r2SCAN + SOC run on orthorhombic VFe2Rh3 [Cmmm] finished: orbital moments (spins along c, V) = -0.001 μB, orbital moments (spins along a, V) = -0.013 μB
r2SCAN + SOC run on orthorhombic Lu2CoB6 [Pbam] finished: orbital moments (spins along b, Co) = 0.049 μB
r2SCAN + SOC run on trigonal Cr6C2N [P-31m] finished: orbital moments (spins along [120], Cr) = -0.012 μB
r2SCAN + SOC run on cubic MgMnNiRh [F-43m] finished: orbital moments (spins along a, Mn) = 0.010 μB, orbital moments (spins along a, Ni) = 0.029 μB, orbital moments (spins along a, Rh) = 0.003 μB
r2SCAN + SOC run on tetragonal CoNiRh2 [I-4m2] finished: orbital moments (spins along c, Co) = 0.082 μB, orbital moments (spins along c, Ni) = 0.048 μB, orbital moments (spins along a, Co) = 0.088 μB, orbital moments (spins along a, Ni) = 0.056 μB
r2SCAN + SOC run on orthorhombic NbFeB3 [Cmcm] finished: orbital moments (spins along c, Fe) = 0.028 μB
r2SCAN + SOC run on hexagonal YCo3Al2 [P6/mmm] finished: orbital moments (spins along c, Co) = 0.077 μB, orbital moments (spins along a, Co) = 0.066 μB
r2SCAN + SOC run on orthorhombic Fe2CoRhP2 [Pmc21] finished: orbital moments (spins along b, Rh) = 0.005 μB, orbital moments (spins along c, Rh) = 0.006 μB
r2SCAN + SOC run on half-Heusler GdPtSb finished: orbital moments (spins along [1 −1 1], Gd) = 0.002 μB, orbital moments (spins along [1 −1 1], Pt) = 0.015 μB, orbital moments (spins along [110], Gd) = 0.004 μB, orbital moments (spins along [110], Pt) = 0.003 μB
r2SCAN + SOC run on orthorhombic Rb2VAs2 [Ibam] finished: orbital moments (spins along c, V) = -0.039 μB
r2SCAN + SOC run on hexagonal Ca3Mn(SO4)2(OH)6·3H2O [P63/mmc] finished: orbital moments (spins along a, Mn) = -0.015 μB
r2SCAN + SOC run on Sc5HfCo6 [Cmmm] finished: orbital moments (spins along b, Hf) = -0.015 μB
r2SCAN + SOC run on orthorhombic Ag3CuF8 [C222] finished: orbital moments (spins along [1 0.01 0], Cu) = 0.039 μB, orbital moments (spins along c, Cu) = 0.038 μB
r2SCAN + SOC run on cubic ZnMnCr4Se8 [F-43m] finished: orbital moments (spins along a, Mn) = 0.009 μB, orbital moments (spins along a, Cr) = -0.004 μB
r2SCAN + SOC run on monoclinic MnTc2O8 [C2/m] finished: orbital moments (spins along b, Tc) = 0.000 μB
r2SCAN + SOC run on tetragonal LaCoZn2Ga [P4/mmm] finished: orbital moments (spins along c, Co) = 0.043 μB, orbital moments (spins along a, La) = -0.004 μB, orbital moments (spins along a, Co) = 0.046 μB